Computed values

Ca5Ir2 (C2/c) by r2SCAN → formation energy from the elements -0.35 eV/atom
U$_{2}$In$_{3}$Sn$_{3}$ (Pmmm) by r2SCAN → formation energy from the elements -0.30 eV/atom
Zn$_{2}$Pb$_{3}$SnS$_{6}$ (P3m1) by HSE06 (remark: doubtful: it includes the strain energy of another functional's geometry) → formation energy from the elements -0.46 eV/atom
Mg$_{8}$SSe$_{7}$ (P3m1) by AM05 (remark: doubtful: it includes the strain energy of another functional's geometry) → formation energy from the elements -1.23 eV/atom
Ca$_{2}$Bi$_{2}$AlBO$_{8}$ (Cm) by MACE-MPA-0+D3(BJ) (machine-learned potential) → formation energy from the elements -2.43 eV/atom
TaNiGe (Pnma) by r2SCAN → formation energy from the elements -0.45 eV/atom
Sr$_{2}$Zn$_{5}$Si (Cmcm) by r2SCAN → formation energy from the elements -0.28 eV/atom
ZnWS4 (P2/c) by rVV10 → formation energy from the elements -0.53 eV/atom
Y$_{5}$RuIr$_{4}$ (P4/mmm) by r2SCAN → formation energy from the elements -0.76 eV/atom
Li$_{2}$Au$_{2}$SnPbO$_{4}$ (C2) by PBEsol → formation energy from the elements -1.03 eV/atom
RbCsCd$_{2}$As$_{2}$ (P-3m1) by r2SCAN → formation energy from the elements -0.53 eV/atom